{"compound": "LiBrF2", "space_group": "R-3m", "method": "PET-MAD-S 1.6 (machine-learned potential)", "lowest optical phonon at the zone centre (negative if imaginary) [cm⁻¹]": 106.1}
{"compound": "CaFe2Al9", "space_group": "P6/mmm", "method": "r2SCAN meta-GGA", "reflectance (450 nm) [%]": 58, "reflectance (550 nm) [%]": 59, "reflectance (633 nm) [%]": 58, "reflectance (650 nm) [%]": 57}
{"compound": "SmAl2C2", "space_group": "P-3m1", "method": "r2SCAN meta-GGA", "shear modulus [GPa]": 125, "Young's modulus [GPa]": 295}
{"compound": "Pb5C4Ge", "space_group": "I-4m2", "system": "biaxial ε_∥ = -0.5%, (001) plane", "method": "HSE06 hybrid DFT", "density of states within about 0.2 eV of the Fermi level [states/eV per atom]": 0.115, "energy relative to the unstrained cell [meV/atom]": 0.403, "mean in-plane stress, positive in tension [GPa]": -0.632}